Calculated properties

AuAl5Te8 (P-42m)
functional: r²SCAN+rVV10 shifted to the HSE06 gap
calculated E_onset − E_g: 0.29 eV
direct-transition absorption onset at α = 10 × 10⁴ cm⁻¹: 2.83 eV
direct absorption coefficient at 589 nm: 3.3 per μm
ideal solar conversion efficiency of a 0.5 micron thick PV cell without phonon-assisted absorption: 22.1 %

GeSn (9.375% Sn)/ZnSTe (43.75% Te) grown on Ge(110)
functional: HSE06 + spin-orbit coupling
valence band offset ΔE_v (positive if lower in the second layer): 1.348 eV
calculated E_g(first layer): 0.364 eV
calculated E_g(second layer): 2.203 eV